Simulation summary

Formula  Space group  Theory  Unit cell volume (Z = 1) [Å³]
tetragonal Fe5Ni3  P4/mmm  r²SCAN  90.96